Calculated properties

DFT (r2SCAN) predicts that orthorhombic Cu₂Au₅Si [Cmcm] has a partial DOS of Cu 3d states at EF per eV and Cu atom of 0.10, a partial DOS of Au 5d states at EF per eV and Au atom of 0.079 and a partial DOS of Si 3p states at EF per eV and Si atom of 0.47. r2SCAN+rVV10 predicts that orthorhombic SrCa₂Ni [Cmcm] has a g(EF) of 0.54 per eV per atom. r2SCAN+rVV10 gives the Cu(100)–single-layer HfS₂ interface an unrelaxed separation energy per unit area of 1.060 J/m^2, an equilibrium interlayer distance deq of 2.15 angstrom, a contact work function of 4.663 eV and a VL shift on addition of the two-dimensional layer of 0.399 eV. DFT (LDA) predicts that a neutral Te-on-Zn antisite defect (site 6 of 7) in triclinic ordered Cd₀.₁₂₅Zn₀.₈₇₅Se₀.₁₂₅Te₀.₈₇₅ [P1] (32-atom cell, from the pure elements) (remark: doubtful: it includes the strain energy of another functional's geometry) has a formation energy E_f of 2.17 eV. DFT (r2SCAN) gives triclinic Ag₂GeAsSe₄ [P1] a mean Bader effective charge QB of Ag of 0.39 e, a mean Bader effective charge QB of Ge of 0.71 e, a mean Bader effective charge QB of As of 0.57 e and a mean Bader effective charge QB of Se of -0.51 e. DFT (r2SCAN) predicts that triclinic RuAlSi [P1̄] has a spectral reflectance R(λ) at 450 nm of 47 %, a spectral reflectance R(λ) at 550 nm of 45 %, a spectral reflectance R(λ) at 633 nm of 44 % and a spectral reflectance R(λ) at 650 nm of 44 %. DFT-PBEsol gives tetragonal ordered Cs₁.₅Rb₀.₅N₃Br [P4] a theoretical bandgap energy of 4.08 eV. hybrid DFT (HSE06) predicts that quadruple perovskite DyCu₃Fe₄O₁₂ [Im3̄] (remark: 4f levels left out) has a theoretical bandgap energy of 2.06 eV. HSE03 gives NiAs-type SnCu [P63/mmc] (+2.4% biaxial strain in the (10-10) plane) a lowest zone-center optical phonon frequency (negative if imaginary) of 94.91 1/cm. DFT (r2SCAN) predicts that Cu2CdGeTe2S2 [C2] has a bulk modulus B of 62 GPa. r2SCAN+rVV10 gives triclinic C₁₃H₁₁NO₅ [P1̄] a stiffness coefficient c44 of 2.8 GPa, a stiffness coefficient c55 of 3.9 GPa, a stiffness coefficient c66 of 2.8 GPa, a stiffness coefficient c14 of 1.7 GPa, a stiffness coefficient c15 of 1.7 GPa and a stiffness coefficient c16 of 0.8 GPa. DD-RSH-CAM predicts that a H interstitial defect in monoclinic ordered Mg₀.₅Cd₀.₅O [Cm] has a (+/0) CTL above the VBM of 3.68 eV and a (+/0) CTL below the CBM of 0.06 eV. r2SCAN+rVV10 gives monoclinic C₈H₈Cl₂CuN₄O₈ [C2/c] a stiffness coefficient c44 of 30.6 GPa, a stiffness coefficient c55 of 15.8 GPa, a stiffness coefficient c66 of 8.1 GPa, a stiffness coefficient c15 of -13.0 GPa, a stiffness coefficient c25 of -3.7 GPa and a stiffness coefficient c35 of -10.6 GPa. r2SCAN+U gives monoclinic MgCo₃FeO₈ [C2/m] a stiffness coefficient c44 of 48.0 GPa, a stiffness coefficient c55 of 43.1 GPa, a stiffness coefficient c66 of 112 GPa and a stiffness coefficient c35 of -0.7 GPa. r2SCAN+rVV10 shifted to the HSE06 gap predicts that CsTlAg2I4 [I222] has a refractive index at 589 nm for light polarized along a of 2.31, an index of refraction along b at a wavelength of 589 nm of 2.25 and a refractive index along the c axis at 589 nm of 2.16. DFT (r2SCAN) gives La2Co5Si4 [Fmmm] a total magnetic moment per atom of 0.35 μ_B/atom.